{"compound": "MgNY2", "space_group": "P63/mmc", "method": "r²SCAN", "crystallographic density Dx [g cm⁻³]": 4.06, "formation energy with respect to competing phases [meV per atom]": 120, "cohesive energy (E_coh) [eV per atom]": 4.61, "N(EF) [per eV per atom]": 0.47}